r2SCAN with HSE06 band edges gives a substitutional Er impurity at the C site in 3C-silicon carbide (remark: further charges may be stable) an unpaired electron count excluding 4f shells at charge +3 of 0.00, an unpaired electron count excluding 4f shells at charge +2 of 1 and an unpaired electron count excluding 4f shells at charge 0 of 1.
r2SCAN+rVV10 with HSE06 band edges predicts that a praseodymium-on-indium substitution in In$_{2}$Mg$_{2}$Se$_{5}$ (P$\bar{3}$m1, No. 164) has an unpaired electron count excluding 4f shells at charge +1 of 1 and an unpaired electron count excluding 4f shells at charge 0 of 0.00.
r2SCAN with HSE06 band edges predicts that a copper-on-neodymium antisite defect in CuNdS$_{2}$ (P2$_{1}$/c, No. 14) has an unpaired electron count excluding 4f shells at charge 0 of 0.00, an unpaired electron count excluding 4f shells at charge -1 of 1 and an unpaired electron count excluding 4f shells at charge -2 of 0.00.
r2SCAN with HSE06 band edges predicts that Pm at the Y position (PmY) in YScO3 (Ibca) (site multiplicity 8, Wyckoff letter e, coordinates 0 0.25 0.04) (remark: further charges may be stable) has an unpaired electron count excluding 4f shells at charge 0 of 0.00, an unpaired electron count excluding 4f shells at charge -1 of 1 and an unpaired electron count excluding 4f shells at charge -2 of 0.00.
r2SCAN with HSE06 band edges gives Nd at the Hg position (NdHg) in Mg4HgS5 (R3m) (remark: further charges may be stable) an unpaired electron count excluding 4f shells at charge +1 of 0.00 and an unpaired electron count excluding 4f shells at charge 0 of 1.
r2SCAN+rVV10 with HSE06 band edges predicts that Er at the Mg position (ErMg) in Mg4Se3S (Pmn21) (4b (0.24, 0.67, 0.0)) (remark: further charges may be stable) has an unpaired electron count excluding 4f shells at charge +1 of 0.00 and an unpaired electron count excluding 4f shells at charge 0 of 1.
r2SCAN+rVV10 with HSE06 band edges predicts that Zr at the Tm position (ZrTm) in CsTmZnTe3 (Cmcm) has an unpaired electron count excluding 4f shells at charge +1 of 0.00, an unpaired electron count excluding 4f shells at charge 0 of 1 and an unpaired electron count excluding 4f shells at charge -1 of 2.